Calculated properties

Compound; Space group; Functional; Result
RuAs3O9; P-1; r²SCAN; "O 2p electron count per atom (filled states) 4.7; centroid of the occupied O 2p PDOS (E_VBM = 0) -5.03 eV"
SrPd2AsH; Cmcm; r²SCAN; "Pd 4d electron count per atom (filled states) 9.4; centre of gravity of the occupied Pd 4d states with respect to the Fermi energy -3.15 eV; As 4s electron count per atom (filled states) 1.7; centre of gravity of the occupied As 4s states with respect to the Fermi energy -11.61 eV; As 4p electron count per atom (filled states) 3.9; centre of gravity of the occupied As 4p states with respect to the Fermi energy -3.75 eV"
Mn2AsO6; P4_2/mnm; r2SCAN+U; "O 2p electron count per atom (filled states) 5.0; centre of gravity of the occupied O 2p states with respect to the Fermi energy -4.56 eV"
Y3CoIn3Si2; P-62m; r²SCAN; "In 5p electron count per atom (filled states) 2.2; centre of gravity of the occupied In 5p states with respect to the Fermi energy -3.49 eV; Si 3p electron count per atom (filled states) 3.0; centre of gravity of the occupied Si 3p states with respect to the Fermi energy -2.96 eV"
Sr5Ni2Zn5; C2/m; r²SCAN; "Ni 3d electron count per atom (filled states) 9.2; centre of gravity of the occupied Ni 3d states with respect to the Fermi energy -1.50 eV; Zn 3d electron count per atom (filled states) 10; centre of gravity of the occupied Zn 3d states with respect to the Fermi energy -7.35 eV"
Ta6Cr5Ru; Immm; r²SCAN; "Ta 5d electron count per atom (filled states) 3.9; centre of gravity of the occupied Ta 5d states with respect to the Fermi energy -2.35 eV; Cr 3d electron count per atom (filled states) 5.2; centre of gravity of the occupied Cr 3d states with respect to the Fermi energy -1.56 eV; Ru 4d electron count per atom (filled states) 7.3; centre of gravity of the occupied Ru 4d states with respect to the Fermi energy -3.20 eV"
La3Pd2Ag4; C2/m; r²SCAN; "La 5d electron count per atom (filled states) 2.2; centre of gravity of the occupied La 5d states with respect to the Fermi energy -2.27 eV; La 4f electron count per atom (filled states) 0.2; centre of gravity of the occupied La 4f states with respect to the Fermi energy -2.24 eV; Pd 4d electron count per atom (filled states) 9.3; centre of gravity of the occupied Pd 4d states with respect to the Fermi energy -3.05 eV"
La2Y3Si4; P2_1/c; r²SCAN; "Si 3p electron count per atom (filled states) 3.0; centre of gravity of the occupied Si 3p states with respect to the Fermi energy -2.22 eV"
Mn4Pt15Zn; P4/mmm; r²SCAN; "Mn 3d electron count per atom (filled states) 5.5; centre of gravity of the occupied Mn 3d states with respect to the Fermi energy -2.86 eV; Pt 5d electron count per atom (filled states) 9.0; centre of gravity of the occupied Pt 5d states with respect to the Fermi energy -3.45 eV; Zn 3d electron count per atom (filled states) 10; centre of gravity of the occupied Zn 3d states with respect to the Fermi energy -7.15 eV"
Rb3LaEr2Te6; C2/m; r2SCAN+rVV10; "Te 5s electron count per atom (filled states) 1.7; centroid of the occupied Te 5s PDOS (E_VBM = 0) -9.92 eV; Te 5p electron count per atom (filled states) 4.8; centroid of the occupied Te 5p PDOS (E_VBM = 0) -1.54 eV"
Y3MgNi8; R3m; r²SCAN; "Y 4d electron count per atom (filled states) 2.5; centre of gravity of the occupied Y 4d states with respect to the Fermi energy -2.55 eV; Ni 3d electron count per atom (filled states) 8.9; centre of gravity of the occupied Ni 3d states with respect to the Fermi energy -1.83 eV"
CuSiF6·4H2O; P2_1/c; r2SCAN+U+rVV10; "Cu 3d electron count per atom (filled states) 9.2; centroid of the occupied Cu 3d PDOS (E_VBM = 0) -2.45 eV; H 1s electron count per atom (filled states) 0.3; centroid of the occupied H 1s PDOS (E_VBM = 0) -6.83 eV; Si 3p electron count per atom (filled states) 0.6; centroid of the occupied Si 3p PDOS (E_VBM = 0) -5.44 eV"
Rb3InSb2; Ibam; r2SCAN+rVV10; "Rb 4p electron count per atom (filled states) 6.0; centroid of the occupied Rb 4p PDOS (E_VBM = 0) -12.07 eV; In 5s electron count per atom (filled states) 1.2; centroid of the occupied In 5s PDOS (E_VBM = 0) -5.21 eV; In 5p electron count per atom (filled states) 1.9; Sb 5s electron count per atom (filled states) 1.7"
ordered TiGa1.5Al1.5; Pmmm; r²SCAN; "Al 3p electron count per atom (filled states) 2.1; centre of gravity of the occupied Al 3p states with respect to the Fermi energy -4.65 eV"
Pb2CuUS5; Cmc2_1; r²SCAN; "U 5f electron count per atom (filled states) 2.8; centroid of the occupied U 5f PDOS (E_VBM = 0) -1.34 eV; S 3p electron count per atom (filled states) 4.5; centroid of the occupied S 3p PDOS (E_VBM = 0) -2.87 eV"
La12Co6Si; Im-3; r²SCAN; "La 5d electron count per atom (filled states) 2.3; centre of gravity of the occupied La 5d states with respect to the Fermi energy -1.56 eV; La 4f electron count per atom (filled states) 0.2; centre of gravity of the occupied La 4f states with respect to the Fermi energy -1.20 eV; Co 3d electron count per atom (filled states) 7.9; centre of gravity of the occupied Co 3d states with respect to the Fermi energy -1.72 eV"